DFT results

Calculations on V2BaSi4O12 [C2/m, #12] (temperature: 300) with r2SCAN+U yield a r2SCAN+U BTE 4ph share of heat-carrying phonon scattering at T = 300 K of 6.2 % and a phonon mean free path at 50% cumulative lattice thermal conductivity at 300 K (BTE, r2SCAN+U) of 6.4 nm.